First-principles data

compound & symmetry & functional & result \\
\hline
Ru2NiAl3 & P4/mmm & HSE06 & unit cell volume (Z = 1) 76.64 Å³; volume per atom 12.77 Å³ \\
Bi$_{2}$Se$_{2}$Te & I4/mmm & HISS & unit cell volume 297.5 Å³; number of formula units Z 2 \\
CuPbMg2O4 & Pmm2 & rev-vdW-DF2 & unit cell volume 121.8 Å³; number of formula units Z 1; volume per atom 15.23 Å³ \\
BaZnO$_{2}$ & P3$_{1}$21 & mBEEF & unit cell volume 204.7 Å³; number of formula units Z 3 \\
L21 ScPt$_{2}$In & - & PBEsol & unit cell volume (16 atoms) 275.4 Å³; volume per atom 17.21 Å³ \\
CuSbS$_{2}$ & Amm2 & PET-OMAD-S (machine-learned potential) & unit cell volume 147.5 Å³; number of formula units Z 2 \\
B$_{5}$C$_{2}$N$_{5}$ & Amm2 & r2SCANh & unit cell volume 224.9 Å³; number of atoms in the cell 24 \\
Au$_{2}$PbPSb & Amm2 & PET-OMAD-S (machine-learned potential) & unit cell volume 501.9 Å³; number of atoms in the cell 20; volume per atom 25.09 Å³ \\
MgV$_{11}$H$_{8}$ & P4/mmm & PBE & unit cell volume 186.0 Å³; number of formula units Z 1; volume per atom 9.300 Å³ \\
MnNiAl4 & P1 & r2SCAN & unit cell volume (Z = 1) 81.06 Å³ \\
WReS$_{3}$Te & P2$_{1}$/m & r2SCAN+rVV10 & unit cell volume 239.5 Å³; number of atoms in the cell 12 \\
ZrNbGe & P4/nmm & vdW-DF2 & unit cell volume 119.9 Å³; number of formula units Z 2 \\